DFT results

ordered W0.5Mo0.5SSe (space group #6)
functional: PBE+D3(BJ)
unit-cell volume (6 atoms): 110.5 Å³

In2GaAlTe4 (space group C2)
functional: HSE06
unit cell volume: 550.2 Å³
number of formula units Z: 2

MoSi5TiW2 (space group #8)
functional: r2SCAN
cell volume V: 251.8 Å³
number of formula units Z: 2

PdPt2Ta (space group #59)
functional: PET-OMat-S (machine-learned potential)
cell volume: 125.9 Å³
number of atoms in the cell: 8
volume per atom: 15.73 Å³

O4TiW (space group #4)
functional: r2SCAN+rVV10
conventional cell volume (Z = 2): 118.0 Å³
volume per atom: 9.835 Å³

ordered CdS0.5Te0.5 (space group #123)
functional: PBEsol+U
volume of the conventional unit cell: 94.58 Å³
number of atoms in the cell: 4

Al5IrTa2 (space group #12)
functional: HSE06
cell volume V (Z = 2): 252.3 Å³
volume per atom: 15.77 Å³

MoO24Sc7Y8 (space group #2)
functional: r2SCAN0
unit cell volume: 484.0 Å³
number of formula units Z: 1
volume per atom: 12.10 Å³